Simulation summary

DFT-HSE06 gives TaLiO2 (P6_3/mmc) an electronic part of the relative permittivity (εel) of 7.18, a refractive index n of 2.68, a Δn of 1.138, a R (below Eg) of 0.208 and an electronic part of the polarisability (αel) of 6.10 Å³ per formula unit.
r2SCAN+rVV10 shifted to the HSE06 gap gives SnPb3Te4 (P4/mmm) a n⊥c (λ = 589 nm) of 6.55 and a real part of the refractive index for E ∥ c at 589 nm of 7.65.
r2SCAN+rVV10 gives LiN3O4·2H2O (C2/c) an energy above the convex hull of 154 meV atom⁻¹, a cohesive energy of the solid of 3.76 eV/atom and a mass per unit volume of 1.92 g/cc.
r2SCAN+rVV10 gives NiScMg (I4mm) a volume per atom of 17.7 Å^3/atom.
DFT-r2SCAN predicts that HfCr2Tl3S6 (C2/m) has a number of electrons in occupied 6s states per Tl atom of 1.7, an occupied Tl 6s band centre relative to EF of -5.80 eV, a number of electrons in occupied 6p states per Tl atom of 1.1, a number of electrons in occupied 3d states per Cr atom of 4.7, an occupied Cr 3d band centre relative to EF of -2.93 eV and a number of electrons in occupied 5d states per Hf atom of 2.6.
r2SCAN+rVV10 gives Pb5SeS4 (C2/m) a mean Bader charge on lead atoms of 1.03 e, a mean Bader charge on selenium atoms of -0.95 e and a mean Bader charge on sulfur atoms of -1.05 e.
SCAN gives beta-HfBaP2O8 a volume per atom of 14.9 Å^3/atom.
WC predicts that a 2D sheet of ordered SnS0.5Se0.5 (+1.5% biaxial strain in its plane) has an ionization potential of 4.51 eV.
DFT-r2SCAN predicts that IrNb6Ti12 (R-3) has an electric field gradient Vzz at Nb of -5.21 ×10²¹ V/m², an EFG asymmetry (Nb) of 0.52, a modulus of the niobium nuclear quadrupole coupling e²Qq/h of 40.3 MHz and a highest zero-field quadrupole resonance frequency of the Nb nuclei of 6.57 MHz.
DFT-r2SCAN predicts that AlGaPt2Fe2Ti2 (P-4m2) has a mean Bader charge on titanium atoms of 1.46 e, a mean Bader charge on iron atoms of -0.33 e, a mean Bader charge on platinum atoms of -2.18 e, a mean Bader charge on gallium atoms of 0.26 e and a mean Bader charge on aluminum atoms of 1.84 e.
DFT-r2SCAN predicts that ReZr7Hf8O32 (P1) has a volume per atom of 11.3 Å^3/atom.
DFT-PBEsol predicts that In2GaAlAsP3 (Cm) has a maximum phonon frequency at Γ (simulation cell) of 404.4 cm-1 and a ΔH_mix relative to In2GaAlAs4 (Cm) and In2GaAlP4 (Cm) of 1.278 meV atom⁻¹.
DFT-r2SCAN predicts that Sn3Ni20B6 (Fm-3m) (remark: metallic, and in good metals electrons carry most of the heat) has a ratio of bulk modulus to shear modulus of 2.81, a longitudinal speed of sound of 6.16 km/s, a transverse elastic wave velocity vt of 3.02 km/s, a mean sound speed of 3.40 km/s, a θD of 466 K and a minimum lattice thermal conductivity κ_min of 1.4 W m-1 K-1.
DFT-r2SCAN predicts that PdMg5 (P-62m) has a color coordinate L* of 91, a CIELAB a* of -1, a CIELAB b* of 0.00 and a C*ab of 1.
DFT-r2SCAN predicts that RhY3Ge3 (C2/m) has a Re εr at 633 nm wavelength of 6.1 and an imaginary part of the dielectric constant at a wavelength of 633 nm of 12.
SOGGA predicts that SnTiS4 (P222_1) has a harmonic average of the effective mass of holes over crystal directions of 1.389 m0.
r2SCAN shifted to the HSE06 gap predicts that SrP7 (P2_1/c) has a refractive index extrapolated to infinite wavelength of 3.04, an electronic part of the relative permittivity (εel) of 9.26, a refractive index at 589 nm of 3.70, a double refraction at long wavelengths of 0.394, a refractive-index anisotropy at 589 nm of 0.853 and a direct absorption onset at α = 1 μm⁻¹ of 2.05 eV.
DFT-r2SCAN predicts that Ni8Sc3Ca (R3m) has a ⟨ε2^inter⟩ (800–2500 nm) of 52.
r2SCAN+U predicts that Sn2CrBa3O9 (C2/m) has a mean combined spin moment of each Cr atom and the polarization it induces of 2 μB.
r2SCAN+rVV10 predicts that a neutral missing Te atom in RuTeSe (P2_13) (Te-rich) has an E_f of 4.12 eV.
DFT-r2SCAN predicts that Zn2AuMgY4 (R-3m) has an intraband plasma frequency of 3.31 eV, a vF,rms of 3.90 ×10⁵ m/s, a product of electrical resistivity ρ and carrier mean free path λ of 18.7 ×10⁻¹⁶ Ω m², a smallest principal plasma frequency of 3.29 eV, a largest principal value of ωp of 3.34 eV and a resistivity × MFP along the best axis of 18.3 ×10⁻¹⁶ Ω m².
r2SCAN+rVV10 with HSE06 band edges gives the tetragonal BaTiO3(110)/La2Si2O7(011) interface a ΔEv (film relative to the substrate) of -0.152 eV and a ΔEc (film relative to the substrate) of -3.82 eV.
DFT-r2SCAN predicts that V3TiAl2O8 (R-3m) has a volume per atom of 10.1 Å^3/atom.
r2SCAN+U gives MgGe4V8O16F8 (P1) an energy above the convex hull of 95 meV atom⁻¹ and a mass per unit volume of 4.37 g/cc.